First-principles data

Calculations on intermetallic Pt₅Zn₆ (Immm, no. 71) with DFT-r2SCAN yield a bulk modulus of 163 GPa.